Calculated properties

compound, symmetry, case, method, remark, result
Sn in place of Ge or Si at the interface of NiSi0.5Ge0.5(10-1) on Si0.5Ge0.5(111), -, 1.88×10¹⁴ per cm², r²SCAN, an idealized interface; this method failed its lab check, ΔE_seg (Si0.5Ge0.5 bulk → interface) -0.46 eV; ΔE_seg (NiSi0.5Ge0.5 bulk → interface) -0.48 eV; impurity transfer energy from bulk Si0.5Ge0.5 to bulk NiSi0.5Ge0.5 0.02 eV; dopant-induced shift of the electron Schottky barrier -0.05 eV
junction between Al0.6875In0.3125As and Ga0.3125In0.6875P on Ga0.3125In0.6875P(001), -, -, HSE06 with spin–orbit coupling, -, conduction band discontinuity ΔEc (positive if higher in the second layer) -0.422 eV; valence band discontinuity ΔEv (positive if higher in the first layer) 0.154 eV; calculated bandgap of the first layer 1.900 eV; calculated bandgap of the second layer 1.632 eV
bcc Cs(100) on top of cubic RbCaF3(100), -, -, r2SCAN+rVV10, -, shortest interfacial contact distance 3.17 Å; dipole potential step across the interface 1.19 eV
BaCu2SnSe3S, P1, -, r2SCAN+rVV10, -, C44 17.1 GPa; C55 18.8 GPa; C66 18.9 GPa; C14 1.5 GPa; C15 4.7 GPa; C16 7.5 GPa
Po2Ra2S2Si, P21/m, -, r2SCAN+rVV10, -, Vzz at the Si nucleus 1.26 ×10²¹ V/m²; (Vxx − Vyy)/Vzz at the Si site 0.43; Vzz at the S nucleus 10.3 ×10²¹ V/m²; (Vxx − Vyy)/Vzz at the S site 0.04; size of the S NMR quadrupolar coupling CQ 17.3 MHz; highest ν_NQR(S) 8.63 MHz
As2CuYZn, P3m1, -, r²SCAN, -, energy spacing of the two uppermost valence bands 0.00 eV
BiGe5La8, I-4, -, r²SCAN, -, density of states at the Fermi level 0.62 per eV per atom
samarium calcium oxyborate, Cm, -, r²SCAN, has imaginary modes, lowest phonon frequency ω_min (imaginary shown as negative) -26 cm^-1; phonon cutoff frequency 1361 cm^-1; zone-center wavenumber νLO of the highest longitudinal mode 1360 cm^-1